V2NbC2 (R-3m, rhombohedral) by DFT (r2SCAN) → shear modulus 132 GPa, Young's modulus 335 GPa, Poisson ratio 0.27, density 6.53 g/cm³, hydrostatic bulk modulus 243 GPa, universal anisotropy index 0.64
Fe4YSi (Cmmm, orthorhombic) by DFT (r2SCAN) → shear modulus 80.2 GPa, Young's modulus 199 GPa, Poisson ratio 0.24, density 6.46 g/cm³, hydrostatic bulk modulus 127 GPa, universal anisotropy index 0.07